DFT results

Na2NpSbSe4 in P2/m was studied in r²SCAN+rVV10, where its maximum sphere-projected spin moment equals 3.73 μB.